| compound | space group | method | result |
|---|---|---|---|
| Nb₄Ga₃Al | Pmm2, #25 | MS-B86bl | unit-cell volume 132.4 Å³; number of formula units Z 1 |
| Pb3CdSn2TeSe5 | Cmmm | PBEsol | cell volume V 662.4 Å³; number of atoms in the cell 24 |
| NaInSTe | Cc | HSE06 | volume of the unit cell 513.6 Å³; number of atoms in the cell 16 |
| InAlGaP₃ | Cm, #8 | LDA | volume of the unit cell (Z = 4) 514.7 Å³ |